crystal & space group & theory & remark & result \\
\hline
MgPd$_{2}$PtAl$_{2}$ intermetallic & Pmc2$_{1}$, No. 26 & r2SCAN & - & unit-cell volume (Z = 2) 176.3 Å³; volume per atom 14.69 Å³ \\
Au$_{2}$WS$_{4}$ (gold tungsten sulfide) & I$\bar{4}$2m, No. 121 & rev-vdW-DF2 & doubtful & unit cell volume (Z = 2) 327.9 Å³; volume per atom 23.42 Å³ \\
ScGeBO5 & C2/c & r²SCAN+rVV10 & - & unit cell volume (Z = 4) 289.0 Å³; volume per atom 9.030 Å³ \\
CdAlGeAs$_{3}$ & P222$_{1}$, No. 17 & r²SCAN+rVV10 & - & unit cell volume 1739 Å³; number of atoms in the cell 72; volume per atom 24.15 Å³ \\
CrMnP2 & Pmc21 & r2SCAN & - & conventional cell volume (Z = 2) 112.0 Å³ \\
LuAgOS & I$\bar{4}$m2, No. 119 & PBE & - & volume of the unit cell 283.0 Å³; number of atoms in the cell 16 \\
HfBe$_{2}$ intermetallic & P6$_{3}$/mmc, No. 194 & r2SCAN & - & cell volume (Z = 2) 78.30 Å³; volume per atom 13.05 Å³ \\
LaScZn$_{4}$ intermetallic & P6/mmm, No. 191 & PBEsol & - & unit cell volume 117.3 Å³; number of formula units Z 1 \\